Simulation summary

crystal  space group  theory  conventional cell volume [Å³]  number of atoms in the cell
trigonal ZnLiNaS2  P3m1  DFT-HSE06  92.14  5